* (GeO₂)₀.₁(TeO₂)₀.₉ glass: r2SCAN+rVV10 (remark: a learned potential made the glass) mass density 5.55 g/cm^3